compound, space group, case, functional, remark, defect formation enthalpy with the Fermi energy at midgap [eV]
Bi1 O3 Y3, "C2/m, #12", "Zr replacing Y (ZrY), 4i site at (0.13, 0, 0.9), under the growth conditions most favorable for the defect", r2SCAN with HSE06 band edges, further charges may be stable, 0.73
zinc-blende CdTe, -, "Cd-site vacancy (VCd), at the defect's most favorable μ limit", r2SCAN+rVV10 with HSE06 band edges, -, 1.10
Cd1 Cs1 Se3 Y1, "Cmcm, #63", "N replacing Se (NSe), 4c site at fractional coordinates (0, 0.94, 0.25), growth optimized for forming this defect", r2SCAN+rVV10 with HSE06 band edges, further charges may be stable, 1.87
ordered AgCd₀.₅Zn₁.₅GaS₄, "P1, #1", "interstitial H (Hᵢ), at the defect's most favorable μ limit", r2SCAN with HSE06 band edges, -, 1.47
GaAlO3, R32, "F on O's site, site 9d at 0.32 0 0, in the growth that favours it most", r2SCAN with HSE06 band edges, further charges may be stable, 0.05
O8 Sr6 Zr1, "Fm3̄m, #225", "Sr-site vacancy (VSr), at the defect's most favorable μ limit", r2SCAN with HSE06 band edges, -, 0.60
MgCd2S3, Imm2, "Cd vacancy, in the growth that favours it most", r2SCAN with HSE06 band edges, further charges may be stable, 2.26
La2 O8 S2 Ta3, "Pnnm, #58", "interstitial H (Hᵢ), at the defect's most favorable μ limit", r2SCAN with HSE06 band edges, -, 1.52
Nb2 O8 Zn1 Zr1, "P2, #3", "interstitial H (Hᵢ), at the defect's most favorable μ limit", r2SCAN with HSE06 band edges, -, -0.12
Dy1 Na1 Se2, "R3̄m, #166", "Zr replacing Dy (ZrDy), at the defect's most favorable μ limit", r2SCAN+rVV10 with HSE06 band edges, further charges may be stable, -0.31
Ba2ZnMoO6, Fm-3m, "Al on Zn's site, in the growth that favours it most", r2SCAN with HSE06 band edges, further charges may be stable, -0.86
Nb3 O6 Ti1, "R3̄, #148", "S replacing O (SO), 18f site at (0.03, 0.21, 0.67), most favorable growth conditions for the defect", r2SCAN with HSE06 band edges, -, 1.68
Li1 O3 Ta1, "Pnma, #62", "O-site vacancy (VO), 4c site at fractional coordinates (0.39, 0.25, 0.69), growth optimized for forming this defect", r2SCAN with HSE06 band edges, further charges may be stable, -1.31
zinc-blende InAs, -, "Mo replacing In (MoIn), at the defect's most favorable μ limit", r2SCAN+rVV10 with HSE06 band edges, further charges may be stable, 1.85
CsTbZnSe3, Cmcm, "Fe on Zn's site, in the growth that favours it most", r2SCAN+rVV10 with HSE06 band edges, -, 0.23
Bi3 Lu1 O6, "R3̄, #148", "interstitial H (Hᵢ), at the defect's most favorable μ limit", r2SCAN with HSE06 band edges, -, 0.22
YAG (Y₃Al₅O₁₂), -, "La replacing Y (LaY), at the defect's most favorable μ limit", r2SCAN with HSE06 band edges, further charges may be stable, 0.65
ordered GeTe₀.₅Se₀.₅, "Pm, #6", "As replacing Ge (AsGe), Wyckoff position 1b at (0.46, 0.5, 0.47), most favourable chemical potential limit for the defect", r2SCAN+rVV10 with HSE06 band edges, further charges may be stable, 0.74
Na1 O2 Pr1, "I4₁/amd, #141", "interstitial H (Hᵢ), at the defect's most favorable μ limit", r2SCAN with HSE06 band edges, -, 0.79
Cu2 Hg1 S3 Si1 Te1, "Cm, #8", "S-site vacancy (VS), 2a position (0.89, 0, 0.73), optimal growth conditions for forming this defect", r2SCAN with HSE06 band edges, -, 0.60
O1 S1 Zr1, "P2₁3, #198", "O on the S site (OS), at the defect's most favorable μ limit", r2SCAN with HSE06 band edges, -, 1.29
SiSe2, P21/c, "interstitial Se, in the growth that favours it most", r2SCAN+rVV10 with HSE06 band edges, -, 0.79
Ga2 O4 Sr1, "P2₁/c, #14", "O-site vacancy (VO), site 4e, (x, y, z) = (0.23, 0.75, 0.29), μ limit with the lowest defect E_form", r2SCAN with HSE06 band edges, further charges may be stable, 0.27
Hg2 Te3 Zn1, "Cc, #9", "Al replacing Zn (AlZn), at the defect's most favorable μ limit", r2SCAN+rVV10 with HSE06 band edges, further charges may be stable, -0.08